anisotropic Eliashberg theory in r²SCAN run on Mg4Ag5In (P4/mmm) finished: superconducting transition temperature from anisotropic Eliashberg theory in r2SCAN, including any correction for spin-orbit coupling = 0.0 K
anisotropic Eliashberg theory in r²SCAN run on Li5CuAl2 (R3m, rhombohedral), spin-orbit: if heavy finished: superconducting transition temperature from anisotropic Eliashberg theory in r2SCAN, including any correction for spin-orbit coupling = 1.9 K
anisotropic Eliashberg theory in r²SCAN run on YTcRu (Cmcm) finished: superconducting transition temperature from anisotropic Eliashberg theory in r2SCAN, including any correction for spin-orbit coupling = 2.2 K